DFT results

formula	symmetry	method	remark	ω_max(Γ) [cm⁻¹]
Al4NPAs2	Pm	GFN1-xTB (tight binding)	without LO-TO splitting	479